DFT results

r2SCAN+rVV10 predicts that Ni2VO4 (space group #10) has a conventional cell volume of 67.34 Å³ and a number of atoms in the cell of 7.

r2SCAN gives Rh3AgSn2 (space group #12) a conventional cell volume of 194.6 Å³ and a number of atoms in the cell of 12.

PBE predicts that Ge2SnTiO6 (space group #123) has a conventional cell volume of 126.6 Å³ and a number of atoms in the cell of 10.

r2SCAN gives LaPd2Au (space group #123) a conventional cell volume of 78.16 Å³, a number of formula units Z of 1 and a volume per atom of 19.54 Å³.

optB88-vdW predicts that SbB3N4 (space group Imm2) has a conventional cell volume of 214.8 Å³ and a number of atoms in the cell of 16.

HSE06 gives RuMoCN (space group #38) a conventional cell volume (16 atoms) of 158.0 Å³.

PBEsol predicts that Al5GaP4As2 (space group #8) has a conventional cell volume (24 atoms) of 508.9 Å³ and a volume per atom of 21.20 Å³.

PBE gives Hf3TiSi8 (space group #21) a conventional cell volume of 377.2 Å³ and a number of formula units Z of 2.

r2SCAN+rVV10 gives Ba6BiP3 (space group #31) a conventional cell volume (Z = 2) of 813.2 Å³.

PET-OMat-S (machine-learned potential) gives FeCo4Pd5 (space group #47) a conventional cell volume (Z = 1) of 134.1 Å³.

r2SCAN predicts that RhIrSi (space group #216) has a conventional cell volume (Z = 4) of 174.8 Å³.

optB88-vdW predicts that Y2InGaAl2N6 (space group P1) has a conventional cell volume of 166.3 Å³ and a number of formula units Z of 1.

PBEsol predicts that Li2NaNbSe4 (space group I-42m) has a conventional cell volume of 366.9 Å³ and a number of formula units Z of 2.

r2SCAN+rVV10 predicts that 3R-silver indium oxide has a conventional cell volume (hexagonal axes) of 174.8 Å³, a number of atoms in the cell of 12 and a volume per atom of 14.57 Å³.

PET-OMat-S (machine-learned potential) gives CrFe2Co (space group I-4m2) a conventional cell volume (8 atoms) of 89.65 Å³.

r2SCAN predicts that HfSiAs (space group I4/mmm) has a conventional cell volume (12 atoms) of 212.6 Å³.